Computed values

1. orthorhombic ScRh₂Ga [Cmcm]: MACE-MPA-0 (machine-learned potential) lowest optical phonon at the zone centre (negative if imaginary) 57.32 cm⁻¹
2. tetragonal Pt₄Pd₃In [I4/mmm], lattice parameters set to Pt₄Pd₃Al values: DFT (PBEsol) lowest optical phonon at the zone centre (negative if imaginary) 85.84 cm⁻¹
3. Na3AuI2 [I4/mmm]: PET-MAD-S 1.6 (machine-learned potential) lowest optical phonon at the zone centre (negative if imaginary) 24.28 cm⁻¹
4. rhombohedral GaAl₃N₄ [R3m], under 8 GPa: DFT (PBEsol) lowest optical phonon at the zone centre (negative if imaginary) 123.8 cm⁻¹, mean lattice thermal conductivity at 300 K 148.0 W/(m K), lattice thermal conductivity across the c axis at 300 K 187.0 W/(m K), mean lattice thermal conductivity at 300 K with a single isotope of each element 155.2 W/(m K)
5. BaZnTe2O7 [Ama2], -3% biaxial strain in the (001) plane: DFT (r2SCAN) lowest optical phonon at the zone centre (negative if imaginary) 47.45 cm⁻¹
6. rhombohedral MgCd₂WO₆ [R3]: DFT (r2SCAN) lowest optical phonon at the zone centre (negative if imaginary) 44.24 cm⁻¹, mean electronic relative permittivity 4.904, long-wavelength refractive index (mean over directions) 2.215, birefringence (extraordinary less ordinary index) -0.038
7. Li2GeSe3 [Imm2], -1% biaxial strain in the (001) plane: DFT (r2SCAN) lowest optical phonon at the zone centre (negative if imaginary) 48.76 cm⁻¹
8. tetragonal Rb₂CdF₂Cl₂ [I4/mmm]: BEEF-vdW lowest optical phonon at the zone centre (negative if imaginary) 52.24 cm⁻¹
9. rhombohedral KAg₂InCl₆ [R3̄]: DFT (r2SCAN) lowest optical phonon at the zone centre (negative if imaginary) 34.12 cm⁻¹, mean electronic relative permittivity 2.842, long-wavelength refractive index (mean over directions) 1.686
10. trigonal Sr₃ZrFeRuO₉ [P3m1]: MACE-MPA-0 (machine-learned potential) lowest optical phonon at the zone centre (negative if imaginary) -82.59 cm⁻¹
11. In2GaPSb2 [P3m1]: MACE-MPA-0 (machine-learned potential) lowest optical phonon at the zone centre (negative if imaginary) 23.85 cm⁻¹
12. tetragonal RuIrNiAl₃ [P4mm]: DFT (PBEsol) lowest optical phonon at the zone centre (negative if imaginary) 108.4 cm⁻¹, resistivity from phonons at 300 K (in the basal plane) 7.861 μΩ cm, resistivity from phonons at 300 K (along c) 8.290 μΩ cm, electron-phonon coupling constant λ 0.168, electrons' mean free path at 300 K 24.25 nm
13. orthorhombic ZnRuGa [Pmmm]: DFT (r2SCAN) lowest optical phonon at the zone centre (negative if imaginary) 109.5 cm⁻¹, electron-phonon coupling constant λ 0.250, electrons' mean free path at 300 K 13.25 nm
14. orthorhombic Fe₃Se [Cmcm]: SevenNet-0 (machine-learned potential) (remark: doubtful: it relaxed to a cell whose proportions differ from the given one's by over 8%) lowest optical phonon at the zone centre (negative if imaginary) 53.79 cm⁻¹
15. trigonal Zr₄Si₂CN [P3̄m1], biaxially strained by -1.5% in the (0001) plane: DFT (PBEsol) lowest optical phonon at the zone centre (negative if imaginary) 86.78 cm⁻¹
16. rhombohedral GeSi₇C₂ [R3m], under 2 GPa: DFT (PBEsol) lowest optical phonon at the zone centre (negative if imaginary) 71.85 cm⁻¹
17. rhombohedral Ca₂TlIO₆ [R3]: SevenNet-0 (machine-learned potential) lowest optical phonon at the zone centre (negative if imaginary) 51.07 cm⁻¹
18. trigonal Mn₆N [P3̄1m]: MACE-MPA-0 (machine-learned potential) lowest optical phonon at the zone centre (negative if imaginary) 123.3 cm⁻¹
19. cubic VCu₃ [Fm3̄m]: optPBE-vdW lowest optical phonon at the zone centre (negative if imaginary) 171.0 cm⁻¹
20. Ca2Os2Ge2C [C2/m]: PET-OMAD-S (machine-learned potential) lowest optical phonon at the zone centre (negative if imaginary) 103.0 cm⁻¹
21. BaPb2F6 [Immm], at 2.5 GPa: DFT (r2SCAN) lowest optical phonon at the zone centre (negative if imaginary) 53.87 cm⁻¹, mean electronic relative permittivity 2.882, long-wavelength refractive index (mean over directions) 1.698
22. Au2CuSn [R3m]: hybrid DFT (HSE06) lowest optical phonon at the zone centre (negative if imaginary) 69.42 cm⁻¹
23. orthorhombic Sc₂Ni₂Si [Immm], (001) in-plane biaxial strain of -2.25%, no out-of-plane cell relaxation: DFT (PBEsol) lowest optical phonon at the zone centre (negative if imaginary) 167.4 cm⁻¹
24. Sr2Ag2Al [Immm]: hybrid DFT (HSE06) lowest optical phonon at the zone centre (negative if imaginary) 75.24 cm⁻¹